First-principles data

P-4m2 AlGaAs2(112) [zincblende (110)] on P-4m2 InGaP2(100) [zincblende (110)], fit 4; r²SCAN+rVV10 with HSE06 band edges (remark: not checked against measurements); ΔE$_v$ (AlGaAs$_2$ relative to InGaP$_2$) 0.11 eV; ΔE$_c$ (AlGaAs$_2$ relative to InGaP$_2$) 0.08 eV
MgCl$_2$(0001) [P$\bar{3}$m1]/InSe(0001) [R3m] stack; r²SCAN+rVV10 with HSE06 band edges; ΔE$_v$ (MgCl$_2$ relative to InSe) -3.27 eV; ΔE$_c$ (MgCl$_2$ relative to InSe) 2.61 eV
Ta$_2$O$_5$(100) [C2/c]/RbSmS$_2$(10$\bar{1}$4) [R$\bar{3}$m] stack; r²SCAN+rVV10 with HSE06 band edges (remark: 4f levels left out); ΔE$_v$ (Ta$_2$O$_5$ relative to RbSmS$_2$) -2.60 eV; ΔE$_c$ (Ta$_2$O$_5$ relative to RbSmS$_2$) -1.01 eV
GaSe(0001) [P$\bar{6}$m2]/ZrSe$_2$(0001) [P$\bar{3}$m1] stack; r²SCAN+rVV10 with HSE06 band edges; ΔE$_v$ (GaSe relative to ZrSe$_2$) 0.37 eV; ΔE$_c$ (GaSe relative to ZrSe$_2$) 1.30 eV
F-43m InP(100) on C2/m Sb2AsS2(20-1); r²SCAN+rVV10 with HSE06 band edges; ΔE$_v$ (InP relative to Sb$_2$AsS$_2$) -0.32 eV; ΔE$_c$ (InP relative to Sb$_2$AsS$_2$) 0.45 eV
PtO$_2$(110) [Pnnm]/MgPdF$_6$(21$\bar{3}$$\bar{2}$) [R$\bar{3}$] stack; r²SCAN+rVV10 with HSE06 band edges; ΔE$_v$ (PtO$_2$ relative to MgPdF$_6$) 2.13 eV; ΔE$_c$ (PtO$_2$ relative to MgPdF$_6$) 0.01 eV
AlAs(110) [F$\bar{4}$3m]/ZnSiAs$_2$(110) [I$\bar{4}$2d] stack, lattice match 2; r²SCAN+rVV10 with HSE06 band edges (remark: not checked against measurements); ΔE$_v$ (AlAs relative to ZnSiAs$_2$) -0.41 eV; ΔE$_c$ (AlAs relative to ZnSiAs$_2$) -0.13 eV
Ba$_2$ZnAs$_2$(010) [Ibam]/ZrO$_2$(101) [P4$_2$/nmc] stack; r²SCAN+rVV10 with HSE06 band edges; ΔE$_v$ (Ba$_2$ZnAs$_2$ relative to ZrO$_2$) 3.59 eV; ΔE$_c$ (Ba$_2$ZnAs$_2$ relative to ZrO$_2$) -0.981 eV
P41212 TeO2(100) on I-42m Zr3GeO8(001); r²SCAN+rVV10 with HSE06 band edges; ΔE$_v$ (TeO$_2$ relative to Zr$_3$GeO$_8$) 1.72 eV; ΔE$_c$ (TeO$_2$ relative to Zr$_3$GeO$_8$) 0.13 eV
InGaAs$_2$(001) [P$\bar{4}$m2] [zincblende (100)]/CdSnP$_2$(100) [I$\bar{4}$2d] stack, lattice match 3; r²SCAN+rVV10 with HSE06 band edges (remark: not checked against measurements); ΔE$_v$ (InGaAs$_2$ relative to CdSnP$_2$) 0.42 eV; ΔE$_c$ (InGaAs$_2$ relative to CdSnP$_2$) -0.22 eV
Cm InGa3N4(010) [wurtzite (11-20)] on F-43m AlP(100); r²SCAN+rVV10 with HSE06 band edges; ΔE$_v$ (InGa$_3$N$_4$ relative to AlP) -0.32 eV; ΔE$_c$ (InGa$_3$N$_4$ relative to AlP) -0.40 eV
F-43m HfPdSn(110) on C2/m BaBiO3(111); r²SCAN+rVV10 with HSE06 band edges; ΔE$_v$ (HfPdSn relative to BaBiO$_3$) 0.571 eV; ΔE$_c$ (HfPdSn relative to BaBiO$_3$) 0.563 eV
P-3m1 CaI2(0001) on Pnnm PtO2(010); r²SCAN+rVV10 with HSE06 band edges; ΔE$_v$ (CaI$_2$ relative to PtO$_2$) 1.12 eV; ΔE$_c$ (CaI$_2$ relative to PtO$_2$) 3.29 eV
LaAlO$_3$(100) [Pm$\bar{3}$m]/Cu$_3$NbS$_4$(100) [P$\bar{4}$3m] stack; r²SCAN+rVV10 with HSE06 band edges; ΔE$_v$ (LaAlO$_3$ relative to Cu$_3$NbS$_4$) -1.60 eV; ΔE$_c$ (LaAlO$_3$ relative to Cu$_3$NbS$_4$) 0.69 eV
Cu$_3$NbS$_4$(100) [P$\bar{4}$3m]/Rh$_2$O$_3$(100) [Pbcn] stack; r²SCAN+rVV10 with HSE06 band edges; ΔE$_v$ (Cu$_3$NbS$_4$ relative to Rh$_2$O$_3$) -0.533 eV; ΔE$_c$ (Cu$_3$NbS$_4$ relative to Rh$_2$O$_3$) -0.517 eV
CuCl(110) [F$\bar{4}$3m]/Y$_2$SiO$_5$(20$\bar{1}$) [C2/c] stack; r²SCAN+rVV10 with HSE06 band edges; ΔE$_v$ (CuCl relative to Y$_2$SiO$_5$) 2.41 eV; ΔE$_c$ (CuCl relative to Y$_2$SiO$_5$) -1.79 eV